Within r2SCAN+rVV10, amorphous P15Ge5Te47S33 (remark: a learned potential made the glass; the alloy has partly unmixed; this method failed its lab check; its conductivities tend to be low) is found to have a κAF(100 K) of 0.123 W/mK, a κAF(150 K) of 0.130 W/mK, a κAF(200 K) of 0.133 W/mK, a κAF(250 K) of 0.134 W/mK, a κAF(400 K) of 0.136 W/mK and a κAF(500 K) of 0.136 W/mK.
Within r2SCAN shifted to the HSE06 gap, trigonal TiSc2Ag2S6 in No. 162 is found to have a computed onset–gap separation (E_onset − E_gap) of 0.42 eV, a direct absorption onset at α = 10 μm⁻¹ of 1.85 eV, an α_direct at λ = 589 nm of 28 per μm and a photovoltaic efficiency limit of a 0.5 μm film from direct optical transitions of 20.0 %.
orthorhombic InPbBr2F in No. 59 was studied in HSE06, where its computed direct gap Eg^dir equals 3.05 eV, its computed band-gap energy (incl. SOC) equals 2.62 eV and its computed lowest direct bandgap including spin-orbit interaction equals 2.73 eV.
rhombohedral K3Rb3TeS2Se3 in No. 146 was studied in HSE06, where its mean atomic volume equals 37.7 Å³ per atom.